formula, space group, system, experiment, method, remark, result
SrBiSbO6, P-31c, -, -, r2SCAN, -, square root of the c-axis mean-square displacement (MSD) of O at 298 K 0.099 Å; rms thermal displacement of O atoms normal to the c axis at 298 K 0.092 Å
HfSiO4, I41/amd, N substitutional on O complexed with a F substitutional on O, -, r2SCAN, F_O–N_O(+5) may not be converged; the host may rearrange around F_O–N_O(+5), "pairing energy (F(O)^{+1} + N(O)^{+4} → (F(O)-N(O))^{+5}, positive means attraction) -1.41 eV"
Nb3B4, Immm, "(011) surface plane, outermost layer Nb, subsurface Nb and Nb", Nb3B4 (Immm): work function = 3.89 eV (298 K), r2SCAN, -, workfunction 4.06 eV
"aluminum hafnium strontium yttrium oxide glass (Hf/(Al+Hf+Sr+Y) = 0.25, Sr/(Al+Hf+Sr+Y) = 0.21, Y/(Al+Hf+Sr+Y) = 0.15)", -, -, -, r²SCAN+rVV10, a learned potential made the glass, mass density (ρ) 5.47 g/cm3